DFT results

Calculations on cubic Mg₃NSb [Pm3̄m] with DFT (PBEsol) yield a lowest zone-center optical phonon frequency (negative if imaginary) of 153.8 1/cm, a directionally averaged linear coefficient of thermal expansion (CTE) at room temperature of 13.66 ×10⁻⁶ K⁻¹, a Grüneisen coefficient at a temperature of 300 K of 1.559, an isobaric heat capacity at room temperature of 110.40 J/(mol K) and an entropy at 298.15 K of 124.90 J/(mol K).

With DFT (PBEsol), we obtain for hexagonal BaCuAs [P6₃/mmc] a lowest zone-center optical phonon frequency (negative if imaginary) of 70.99 1/cm, a directionally averaged linear coefficient of thermal expansion (CTE) at room temperature of 13.98 ×10⁻⁶ K⁻¹, a Grüneisen coefficient at a temperature of 300 K of 1.488, an isobaric heat capacity at room temperature of 74.28 J/(mol K) and an entropy at 298.15 K of 123.54 J/(mol K).

With PET-OMAD-S (machine-learned potential), we obtain for cubic TiNb₂Mo [Fm3̄m] a lowest zone-center optical phonon frequency (negative if imaginary) of 166.1 1/cm, a directionally averaged linear coefficient of thermal expansion (CTE) at room temperature of 7.944 ×10⁻⁶ K⁻¹, a Grüneisen coefficient at a temperature of 300 K of 1.589, an isobaric heat capacity at room temperature of 95.64 J/(mol K) and an entropy at 298.15 K of 132.72 J/(mol K).

Calculations on chalcopyrite CuInSe₂ with DFT (PBEsol) yield a lowest zone-center optical phonon frequency (negative if imaginary) of 55.03 1/cm, a directionally averaged linear coefficient of thermal expansion (CTE) at room temperature of 6.584 ×10⁻⁶ K⁻¹, a Grüneisen coefficient at a temperature of 300 K of 0.759, an isobaric heat capacity at room temperature of 95.96 J/(mol K) and an entropy at 298.15 K of 158.72 J/(mol K). In the lab, it shows a linear thermal expansion coefficient of 6.6 10⁻⁶/K (chalcopyrite, 300 K) and a standard entropy of 163 J/(mol K) (298 K, EMF).

Calculations on WIr3 [Pm-3m] with PET-OMAD-S (machine-learned potential) yield a lowest zone-center optical phonon frequency (negative if imaginary) of 110.1 1/cm, a directionally averaged linear coefficient of thermal expansion (CTE) at room temperature of 7.199 ×10⁻⁶ K⁻¹, a Grüneisen coefficient at a temperature of 300 K of 2.667, an isobaric heat capacity at room temperature of 97.68 J/(mol K) and an entropy at 298.15 K of 143.48 J/(mol K).

With PET-OMAD-S (machine-learned potential), we obtain for NiAs-type CoSb [P63/mmc] a lowest zone-center optical phonon frequency (negative if imaginary) of 156.5 1/cm, a directionally averaged linear coefficient of thermal expansion (CTE) at room temperature of 9.287 ×10⁻⁶ K⁻¹, an in-plane (⊥ c) coefficient of linear thermal expansion at room temperature of 6.170 ×10⁻⁶ K⁻¹, a CTE ∥ c at room temperature of 15.52 ×10⁻⁶ K⁻¹, a Grüneisen coefficient at a temperature of 300 K of 1.582 and an isobaric heat capacity at room temperature of 47.64 J/(mol K). Measurements on it find a linear thermal expansion coefficient of 12.5 10⁻⁶/K (300 K) and a heat capacity of 51.2 J/(mol K) (290 to 373 K).

With DFT (PBEsol), we obtain for orthorhombic YCoC₂ [Amm2] a lowest zone-center optical phonon frequency (negative if imaginary) of 194.5 1/cm, a directionally averaged linear coefficient of thermal expansion (CTE) at room temperature of 6.889 ×10⁻⁶ K⁻¹, a Grüneisen coefficient at a temperature of 300 K of 1.344, an isobaric heat capacity at room temperature of 74.92 J/(mol K) and an entropy at 298.15 K of 74.72 J/(mol K).

With r2SCAN meta-GGA, we obtain for orthorhombic Ga₂AlPAs₂ [Imm2] a lowest zone-center optical phonon frequency (negative if imaginary) of 78.60 1/cm, a directionally averaged linear coefficient of thermal expansion (CTE) at room temperature of 4.798 ×10⁻⁶ K⁻¹, a Grüneisen coefficient at a temperature of 300 K of 0.672, an isobaric heat capacity at room temperature of 134.16 J/(mol K) and an entropy at 298.15 K of 169.98 J/(mol K).

With DFT (PBEsol), we obtain for WMoIrPt [Pmmm] a lowest zone-center optical phonon frequency (negative if imaginary) of 95.16 1/cm, a directionally averaged linear coefficient of thermal expansion (CTE) at room temperature of 6.483 ×10⁻⁶ K⁻¹, a Grüneisen coefficient at a temperature of 300 K of 2.416, an isobaric heat capacity at room temperature of 98.24 J/(mol K) and an entropy at 298.15 K of 139.20 J/(mol K).

Calculations on HfTaB4 [P6/mmm] with DFT (PBEsol) yield a lowest zone-center optical phonon frequency (negative if imaginary) of 146.6 1/cm, a directionally averaged linear coefficient of thermal expansion (CTE) at room temperature of 5.091 ×10⁻⁶ K⁻¹, a Grüneisen coefficient at a temperature of 300 K of 1.543, an isobaric heat capacity at room temperature of 98.34 J/(mol K) and an entropy at 298.15 K of 87.06 J/(mol K).

With r2SCAN meta-GGA, we obtain for tetragonal Mg₂CuGaS₄ [I4̄2m] a lowest zone-center optical phonon frequency (negative if imaginary) of 89.64 1/cm, a directionally averaged linear coefficient of thermal expansion (CTE) at room temperature of 6.815 ×10⁻⁶ K⁻¹, a Grüneisen coefficient at a temperature of 300 K of 0.805, an isobaric heat capacity at room temperature of 177.52 J/(mol K) and an entropy at 298.15 K of 221.36 J/(mol K).

With DFT (PBEsol), we obtain for BSi2Bi [I-42d] a lowest zone-center optical phonon frequency (negative if imaginary) of 76.50 1/cm, a directionally averaged linear coefficient of thermal expansion (CTE) at room temperature of 3.836 ×10⁻⁶ K⁻¹, a Grüneisen coefficient at a temperature of 300 K of 0.583, an isobaric heat capacity at room temperature of 80.72 J/(mol K) and an entropy at 298.15 K of 98.72 J/(mol K).